First-principles data

Crystal & Space group & System & Method & Calculated gap between filled and empty levels [eV] \\
\hline
Cd$_3$Hg$_5$Te$_8$ & Cm & Bi at the Te position ($\mathrm{Bi_{Te}}$) (site 6 of 8), 1 out of 16 & PBEsol & 0.000 \\
In$_5$NAs$_4$ & I$\bar{4}$ & Pb at the In position ($\mathrm{Pb_{In}}$) (next to 4 As), 1 out of 20 & HSE06 & 0.000 \\
In$_5$Al$_3$P$_3$As$_5$ & Pm & neutral missing As atom ($\mathrm{v_{As}}$) (site 4 of 5), 32-atom supercell & AK13 & 0.039 \\
Pb$_5$Sn$_2$Se$_7$ & P$\bar{1}$ & neutral missing Se atom ($\mathrm{v_{Se}}$) (next to 5 Pb and 1 Sn), 28-atom supercell & r²SCAN & 0.122 \\
Hg$_2$Ge$_2$PAs$_3$ & C2 & - & revTPSS & 0.035 \\
CaAgBi & Cmc2$_1$ & Mg at the Ag position ($\mathrm{Mg_{Ag}}$), 1 out of 8 & HSE06 & 0.000 \\